{"formula": "Sc2Ni2Si", "sg": "Immm", "xc": "PET-OMat-S (machine-learned potential)", "lowest q = 0 optical phonon frequency ν_opt (minus sign if imaginary) [1/cm]": 132.4}
{"formula": "orthorhombic aluminium tetraoxycarbide (Al4CO4)", "sg": "Cmc2_1", "case": "uniaxial [010] strain of +1%", "xc": "r²SCAN", "lowest q = 0 optical phonon frequency ν_opt (minus sign if imaginary) [1/cm]": 157.5, "ε_∞ (isotropic average)": 3.138, "direction-averaged n(0)": 1.771, "experimental value": "unstrained Al4CO4 (orthorhombic): refractive index 1.985 (at 589 nm, least principal value)"}
{"formula": "trigonal Zn2LiCsP2", "sg": "P-3m1", "xc": "GGA-PBEsol", "lowest q = 0 optical phonon frequency ν_opt (minus sign if imaginary) [1/cm]": 58.98}
{"formula": "SnWS4", "sg": "P-6m2", "xc": "HSE06+D3(BJ)", "lowest q = 0 optical phonon frequency ν_opt (minus sign if imaginary) [1/cm]": -34.17}
{"formula": "rhombohedral Fe2CuIO6", "sg": "R3", "xc": "GGA-PBEsol", "lowest q = 0 optical phonon frequency ν_opt (minus sign if imaginary) [1/cm]": 59.04}
{"formula": "rhombohedral SnHfZn2O6", "sg": "R3", "xc": "HSE", "lowest q = 0 optical phonon frequency ν_opt (minus sign if imaginary) [1/cm]": 113.5}
{"formula": "tetragonal CuNiRu", "sg": "P4mm", "xc": "SevenNet-0 (machine-learned potential)", "lowest q = 0 optical phonon frequency ν_opt (minus sign if imaginary) [1/cm]": 65.21}
{"formula": "orthorhombic TiGeO4", "sg": "Cmmm", "case": "uniaxial [001] strain of -1.5%", "xc": "r²SCAN", "lowest q = 0 optical phonon frequency ν_opt (minus sign if imaginary) [1/cm]": 150.1, "lattice thermal conductivity (κ_xx + κ_yy + κ_zz)/3 at room temperature [W/m-K]": 25.66, "κ_l,avg (300 K, no isotope scattering) [W/m-K]": 26.23}
{"formula": "cubic HgNiRhSc", "sg": "F-43m", "xc": "GGA-PBEsol", "lowest q = 0 optical phonon frequency ν_opt (minus sign if imaginary) [1/cm]": 137.3}
{"formula": "triclinic GaIn5As3PSb2", "sg": "P1", "case": "biaxial ε_∥ = -1.2%, (010) plane", "xc": "PET-MAD-S 1.6 (machine-learned potential)", "lowest q = 0 optical phonon frequency ν_opt (minus sign if imaginary) [1/cm]": 44.85}
{"formula": "Pb3Sn2S2Se3", "sg": "R3m", "case": "-0.5% biaxial strain in the (11-20) plane", "xc": "GGA-PBEsol", "lowest q = 0 optical phonon frequency ν_opt (minus sign if imaginary) [1/cm]": 35.01}
{"formula": "trigonal Hg5Cd3S6Se2", "sg": "P3m1", "xc": "r²SCAN", "lowest q = 0 optical phonon frequency ν_opt (minus sign if imaginary) [1/cm]": 13.63}
{"formula": "tetragonal Ga2ZnRh3", "sg": "P4/mmm", "xc": "GGA-PBEsol", "lowest q = 0 optical phonon frequency ν_opt (minus sign if imaginary) [1/cm]": 92.60}
{"formula": "tetragonal AlGaN2", "sg": "P4/mmm", "case": "uniaxial [100] strain of +1.5%", "xc": "r²SCAN", "remark": "doubtful: the differences between the cells may be largely numerical noise or rounding", "lowest q = 0 optical phonon frequency ν_opt (minus sign if imaginary) [1/cm]": 221.7}
{"formula": "Nb2IrPt5", "sg": "I4/mmm", "case": "-3% uniaxial strain along [100], other dimensions held", "xc": "PET-OMat-S (machine-learned potential)", "lowest q = 0 optical phonon frequency ν_opt (minus sign if imaginary) [1/cm]": 67.81}
{"formula": "orthorhombic Sn2CuAu2Ni", "sg": "Immm", "case": "pressurized to 16 GPa", "xc": "GGA-PBEsol", "lowest q = 0 optical phonon frequency ν_opt (minus sign if imaginary) [1/cm]": 61.01}
{"formula": "tetragonal Mn3Ge", "sg": "I4/mmm", "case": "(100) plane strained biaxially by +1%, remaining dimensions unchanged", "xc": "GGA-PBEsol", "remark": "not the ground state", "lowest q = 0 optical phonon frequency ν_opt (minus sign if imaginary) [1/cm]": 208.2}
{"formula": "HfTiMoCo", "sg": "P4mm", "xc": "r²SCAN", "lowest q = 0 optical phonon frequency ν_opt (minus sign if imaginary) [1/cm]": 109.3}
{"formula": "monoclinic niobium diarsenide (NbAs2)", "sg": "C2/m", "case": "(001) plane strained biaxially by +1.5%, remaining dimensions unchanged", "xc": "PET-OMat-S+D3(BJ) (machine-learned potential)", "lowest q = 0 optical phonon frequency ν_opt (minus sign if imaginary) [1/cm]": 121.4}
{"formula": "tetragonal GaAlAg2S4", "sg": "I-42m", "xc": "GGA-PBEsol", "lowest q = 0 optical phonon frequency ν_opt (minus sign if imaginary) [1/cm]": 55.10}
{"formula": "Si4GeSn3", "sg": "Amm2", "xc": "MACE-MPA-0 (machine-learned potential)", "lowest q = 0 optical phonon frequency ν_opt (minus sign if imaginary) [1/cm]": 57.40}
{"formula": "rhombohedral HgCdSe2", "sg": "R3m", "xc": "PET-MAD-S 1.6 (machine-learned potential)", "lowest q = 0 optical phonon frequency ν_opt (minus sign if imaginary) [1/cm]": 18.82}
{"formula": "trigonal Mo2Ti3Nb4", "sg": "P-3m1", "xc": "GGA-PBEsol", "lowest q = 0 optical phonon frequency ν_opt (minus sign if imaginary) [1/cm]": 76.49}
{"formula": "tetragonal rutile tin(IV) oxide", "case": "biaxial ε_∥ = +3%, (100) plane", "xc": "PET-OMAD-S+D3(BJ) (machine-learned potential)", "lowest q = 0 optical phonon frequency ν_opt (minus sign if imaginary) [1/cm]": 141.6}
{"formula": "trigonal PbLaRbF6", "sg": "P3", "case": "in the CsLaPbF6 lattice", "xc": "GGA-PBEsol", "lowest q = 0 optical phonon frequency ν_opt (minus sign if imaginary) [1/cm]": 29.07, "ε_∞ (isotropic average)": 2.875, "direction-averaged n(0)": 1.696, "birefringence (n_e − n_o)": 0.030}
{"formula": "Pd2Pt3Ni2", "sg": "I4mm", "xc": "PET-OMat-S (machine-learned potential)", "lowest q = 0 optical phonon frequency ν_opt (minus sign if imaginary) [1/cm]": 51.41}
{"formula": "orthorhombic MoV2", "sg": "Fmmm", "xc": "PET-OMat-S (machine-learned potential)", "lowest q = 0 optical phonon frequency ν_opt (minus sign if imaginary) [1/cm]": 153.6}
{"formula": "hexagonal MgSrOTe", "sg": "P6_3mc", "xc": "r2SCAN+D3(BJ)-ATM", "lowest q = 0 optical phonon frequency ν_opt (minus sign if imaginary) [1/cm]": 55.57, "ε_∞ (isotropic average)": 4.444, "direction-averaged n(0)": 2.108, "birefringence (n_e − n_o)": -0.135}
{"formula": "hexagonal AcRbSe2", "sg": "P6_3/mmc", "xc": "SevenNet-0 (machine-learned potential)", "lowest q = 0 optical phonon frequency ν_opt (minus sign if imaginary) [1/cm]": 21.52}
{"formula": "La4CoBi2", "sg": "P21/m", "xc": "SevenNet-l3i5 (machine-learned potential)", "remark": "doubtful: it relaxed to a cell whose proportions differ from the given one's by over 8%", "lowest q = 0 optical phonon frequency ν_opt (minus sign if imaginary) [1/cm]": 29.16}
{"formula": "monoclinic BiTl2YSeS3", "sg": "Pm", "xc": "r²SCAN", "lowest q = 0 optical phonon frequency ν_opt (minus sign if imaginary) [1/cm]": 29.44, "ε_∞ (isotropic average)": 9.143, "direction-averaged n(0)": 3.024}
{"formula": "TiNi6Cd", "sg": "P4/mmm", "xc": "r²SCAN", "lowest q = 0 optical phonon frequency ν_opt (minus sign if imaginary) [1/cm]": 120.1}